Q: What does r2SCAN give for TaVCo2 (P21/m)?
A: The unit cell volume (Z = 2) is 103.6 Å³.

Q: What does r2SCAN+U give for monoclinic ZrTiO3 (Cc, monoclinic)?
A: The unit cell volume (80 atoms) is 968.0 Å³ and the volume per atom is 12.10 Å³.